At the r2SCAN level, TiFeCuAl intermetallic (space group No. 216) shows an ε1 at 633 nm of 4.1 and an absorptive part ε2 of the complex permittivity for 633 nm light of 17. According to r2SCAN, the (101) surface of Hf2In intermetallic (space group No. 139) (Hf-terminated, with In beneath) has a WF of 3.4 eV. At the r2SCAN level, Ti4NbZn3 intermetallic (space group No. 47) shows a Ti 3d contribution to N(EF) in states per eV per Ti atom of 1.02, a Nb 4d contribution to N(EF) in states per eV per Nb atom of 0.59 and a Zn 3d contribution to N(EF) in states per eV per Zn atom of 0.015. At the r2SCAN level, Y12Co5Ag (space group Immm) shows a DOS at the Fermi level of 0.70 per eV per atom. At the r2SCAN+rVV10 level, P-6m2 WC(10-10) on Fm-3m Cs2ZrCl6(100) (remark: this method failed a lab check: work of separation) shows an ideal work of separation of 0.193 J m⁻². According to r2SCAN, Sc2ZrFe4Ge4 (scandium zirconium iron germanide) (space group No. 71) has an electron occupation of the 3d subshell per scandium atom of 2.0, an occupied Sc 3d band center relative to the Fermi level of -2.10 eV, an electron occupation of the 4d subshell per zirconium atom of 3.1, an occupied Zr 4d band center relative to the Fermi level of -2.36 eV, an electron occupation of the 3d subshell per iron atom of 6.8 and an occupied Fe 3d band center relative to the Fermi level of -2.64 eV. At the r2SCAN+U level, Mg24Zn4CrV3O32 (space group No. 139) shows a formation enthalpy of -2.7 eV atom⁻¹. At the r2SCAN+rVV10 level, Ba6In2NF (space group Fm-3m) shows a rigidity modulus of 15.3 GPa, a Young's modulus E of 39.3 GPa, a Poisson coefficient of 0.29, a mass density of 5.30 g/cm3, a modulus of hydrostatic compression of 30.9 GPa and a universal anisotropy index A^U of 0.16. At the r2SCAN+rVV10 level, Bi4Sb2Se9 (space group No. 164) shows a magnetic moment of 0.0 Bohr magnetons per atom. According to HSE06, Ba3YInSb4 (barium yttrium indium antimonide) (space group No. 62) has a formation enthalpy of -1.1 eV atom⁻¹. According to r2SCAN+rVV10 shifted to the HSE06 gap, SrPbI4 (strontium lead iodide) (space group No. 10) has a direct absorption onset at α = 1 μm⁻¹ of 3.78 eV, a calculated onset energy in excess of the band gap Eg of 0.21 eV, a direct absorption onset at α = 10 μm⁻¹ of 4.17 eV, an α_direct at λ = 589 nm of 0.00 per μm and a maximum theoretical PV efficiency for a 0.5-micrometer-thick absorber (direct absorption only) of 0.3 %. At the r2SCAN shifted to the HSE06 gap level, Y2Ag2SeS3 (space group No. 8) shows a calculated onset energy in excess of the band gap Eg of 0.60 eV, a direct absorption onset at α = 10 μm⁻¹ of 3.18 eV, an α_direct at λ = 589 nm of 0.014 per μm and a maximum theoretical PV efficiency for a 0.5-micrometer-thick absorber (direct absorption only) of 7.6 %. According to PET-OMAD-S (machine-learned potential), Mg4GeSe5 (space group I4/m) has a lowest zone-centre optic mode frequency (negative when imaginary) of 60.74 cm-1. According to r2SCAN, CuGa2O4 (copper(II) gallate) (space group No. 141) has a rigidity modulus of 73.0 GPa, a Young's modulus E of 194 GPa, a Poisson coefficient of 0.33, a mass density of 6.21 g/cm3, a modulus of hydrostatic compression of 181 GPa and a universal anisotropy index A^U of 0.51. When CuGa2O4 (spinel, Fd-3m) is measured, the density is 6.17 g/cm³ (X-ray density). At the HSE06 level, TiCuGa2 (space group Cmcm) (on the lattice of ScCuGa2) shows a density of states N(E) averaged over approximately EF ± 0.2 eV of 0.438 states/eV per atom. At the r2SCAN+rVV10 level, Cs2UO2Cl4 (caesium uranyl chloride) (space group No. 12) (at a temperature of 300 K) shows a phonon frequency below which 50% of the heat is carried of 26 cm-1.